Calculated properties

HISS gives a (100) slab of tetragonal SnMnTl$_{2}$Te$_{4}$ in I$\bar{4}$2m (slab thickness = 12.6 Å) (remark: not the ground state) a calculated band gap of 1.34 eV.
r²SCAN predicts that the (112) surface of Li2MgAl5 in I4/mmm has a work function of 3.78 eV.
r2SCAN+rVV10 gives C6H6ClN in P21/c a field gradient Vzz (N) of -9.63 ×10²¹ V/m², a field gradient's asymmetry (N) of 0.30, a quadrupole coupling size (N) of 4.76 MHz, a highest NQR line (N) of 3.93 MHz, a field gradient Vzz (Cl) of 34.5 ×10²¹ V/m² and a field gradient's asymmetry (Cl) of 0.02.
r²SCAN gives monoclinic SrGe$_{2}$O$_{3}$S$_{2}$ in P2$_{1}$/c an elastic constant (C44) of 35.6 GPa, an elastic constant (C55) of 19.6 GPa, an elastic constant (C66) of 21.8 GPa, an elastic constant (C15) of 8.4 GPa, an elastic constant (C25) of 3.5 GPa and an elastic constant (C35) of 9.2 GPa.
GGA-PBEsol gives tetragonal Cu$_{3}$Pd$_{5}$ in I4mm a bulk modulus of 191 GPa.
WC gives monoclinic GaAl$_{2}$InP$_{3}$As in Pm a calculated smallest direct gap of 1.299 eV.
r2SCAN+U shifted to the HSE06 gap predicts that triclinic CoTi$_{3}$Sn$_{2}$P$_{6}$O$_{24}$ in P1 has a refractive index at long wavelengths of 1.89, an electronic permittivity of 3.56, a refractive index at 589 nm of 1.95, a birefringence at long wavelengths of 0.031, a birefringence at 589 nm of 0.036 and a Abbe number of 19.
SevenNet-0 (machine-learned potential) predicts that trigonal MgGeF$_{6}$ in P$\bar{3}$1c has a shear modulus (Hill average) of 34.97 GPa, a Young's modulus (Hill average) of 80.86 GPa, an elastic constant C11 of 68.11 GPa, an elastic constant C12 of 11.54 GPa, an elastic constant C13 of 23.57 GPa and an elastic constant C33 of 115.5 GPa.
r²SCAN predicts that γ-Rh$_{2}$SrAs$_{2}$ has a resistivity at 300 K of 51.0 μΩ cm.
QSGW predicts that Rb2Li4PSb in Pmm2 has a calculated smallest direct gap of 1.987 eV.
PET-MAD-S 1.6 (machine-learned potential) predicts that orthorhombic TiNa$_{2}$K$_{2}$Te$_{4}$ in C222 (remark: without LO-TO splitting) has a highest zone-center phonon of 284 cm-1.
r2SCAN+U gives monoclinic MoCr$_{3}$Rb$_{2}$F$_{12}$ in C2/m a mean Bader basin volume (Rb) of 29.9 Å³, a mean Bader basin volume (Cr) of 9.3 Å³, a mean Bader basin volume (Mo) of 13.1 Å³ and a mean Bader basin volume (F) of 15.4 Å³.
r²SCAN gives the B 1s level in tetragonal Mn$_{2}$B in I4/mcm (reference: ZrB2, in space group 191) a binding energy from the Fermi level of 187.68 eV, a binding energy shift of -0.22 eV, an initial state part of the shift of 0.05 eV and a screening part of the shift of -0.27 eV.
r2SCAN with HSE06 band edges predicts that Sb$_{\mathrm{i}}$ in monoclinic NaSbS$_{2}$ in C2/c (remark: further charges may be stable) has a unpaired electrons (charge +3) of 0.00, a unpaired electrons (charge +1) of 0.00, a unpaired electrons (charge 0) of 1 and a unpaired electrons (charge -1) of 0.00.
r²SCAN gives orthorhombic In$_{2}$Pt$_{3}$As in Cmcm a resistivity times mean free path along worst axis of 17.5 ×10⁻¹⁶ Ω m².
r²SCAN gives monoclinic Cu$_{6}$LiO$_{8}$ in Pc a formation energy of -0.82 eV/atom.
r2SCAN+U predicts that tetragonal Ti$_{2}$Cu$_{2}$La$_{2}$Ba$_{2}$O$_{11}$ in P4/mmm has a quadrupole coupling size (Cu) of 61.4 MHz, a highest NQR line (Cu) of 30.7 MHz, a field gradient Vzz (Ti) of -4.05 ×10²¹ V/m², a field gradient's asymmetry (Ti) of 0.00, a quadrupole coupling size (Ti) of 24.2 MHz and a highest NQR line (Ti) of 5.19 MHz.
HSE06 predicts that hexagonal AuAgK$_{2}$Te$_{2}$ in P$\bar{6}$m2 has a calculated least direct gap of 0.18 eV and a calculated band gap with spin-orbit coupling of 0.00 eV.
HSE06 predicts that tetragonal PtBa$_{2}$O$_{4}$ in I4/mmm has a calculated band gap of 0.00 eV.
r²SCAN gives tetragonal Ni$_{9}$Zr$_{2}$Hf in P4/mmm a unscreened plasma energy of free electrons of 2.22 eV, a least unscreened plasma energy over polarisations of 2.15 eV, a lowest plasmon of 15.27 eV, a sunlight absorbed by an opaque piece of 40 %, a daylight through a 10 nm film of 9 % and a width of hyperbolic range of 0.00 eV.
HSE06 + SOC gives Cd4Te3Se in R3m a undoped Seebeck coefficient (a, 600 K) of -350 μV/K, a undoped Seebeck coefficient (a, 900 K) of -272 μV/K, a undoped Seebeck coefficient (c, 600 K) of -814 μV/K and a undoped Seebeck coefficient (c, 900 K) of -547 μV/K.
HSE06 gives monoclinic SnScF$_{5}$ in C2/c an electronic permittivity of 2.56, a refractive index of 1.60, a birefringence of 0.076, a reflectance below the gap of 0.053 and an electronic polarisability of 9.19 Å³ per formula unit.
r2SCAN with HSE06 band edges gives Cr3Si on Si(110), with segregated Te (remark: this method failed its lab check) an electron barrier of 0.28 eV and a hole barrier of 0.84 eV.
r²SCAN gives monoclinic SrGeS$_{2}$ in Pm a highest phonon frequency of 380 cm-1, a highest longitudinal phonon frequency at gamma of 379 cm-1, a mean phonon frequency of 169 cm-1, a Debye temperature of the mean phonon frequency of 325 K, a widest phonon gap of 59 cm-1 and a zero point energy of 31.5 meV/atom.
r2SCAN+rVV10 gives AgInSnSe4 in I-4 (at 600 K) a frequency below which heat is carried (50%) of 23 cm-1 and a frequency below which heat is carried (90%) of 48 cm-1.
r2SCAN with HSE06 band edges gives Cl$_{\mathrm{O}}$ in orthorhombic ZnSe$_{2}$O$_{5}$ in Pbcn (equilibrated with the material's decomposition phases, lattice site 4c (0, 0.43, 0.25)) (remark: further charges may be stable) a formation energy with Fermi level at valence band top (charge +1) of 0.21 eV, a formation energy with Fermi level at valence band top (charge 0) of 2.77 eV and a formation energy with Fermi level at valence band top (charge -1) of 5.18 eV.
HISS predicts that DyCsSe2 in R-3m (remark: doubtful: the run may have ended in a false, metastable or unconverged electronic or spin state) has a calculated band gap of 0.00 eV.
r²SCAN predicts that tetragonal GaIn$_{7}$Ba$_{2}$ in P$\bar{4}$m2 has an interband ε2 (3 eV) of 13 and an interband ε2 (5 eV) of 4.3.
HSE06 + SOC gives holes in Pd3P2S8 in P-3m1 a highest power factor over relaxation time (300 K) of 8.4 ×10¹⁰ W/(m K² s), a highest power factor over relaxation time (600 K) of 19 ×10¹⁰ W/(m K² s) and a highest power factor over relaxation time (900 K) of 26 ×10¹⁰ W/(m K² s).
anisotropic Eliashberg theory in PBEsol predicts that Nb5Ge4 in Pnma has a superconducting temperature by anisotropic Eliashberg theory of 5.2 K.
r²SCAN predicts that orthorhombic Sc$_{4}$NS$_{3}$ in Cmmm has a unscreened plasma energy of free electrons of 3.35 eV, a least unscreened plasma energy over polarisations of 2.96 eV, a lowest plasmon of 19.36 eV, a plasmonic quality −ε1/ε2 at 633 nm of 0.65, a sunlight absorbed by an opaque piece of 51 % and a daylight through a 10 nm film of 65 %.
r2SCAN+U shifted to the HSE06 gap predicts that hexagonal NbCr$_{3}$Li$_{2}$O$_{8}$ in P6$_{3}$mc has a refractive index at long wavelengths of 2.13, an electronic permittivity of 4.53, a refractive index at 589 nm of 2.19, a birefringence at long wavelengths of 0.019, a birefringence at 589 nm of 0.019 and a Abbe number of 23.